corundum (alumina), Y substitutional on Al next to an O interstitial by PBE0 (remark: Y_Al–O_i(-2) is lower with its parts further apart) => transition level (−2/0) above E_v 4.53 eV